r2SCAN meta-GGA predicts that intermetallic Rh₂ZnAl₈ (space group C2/m) has a bulk modulus B_0 of 124 GPa.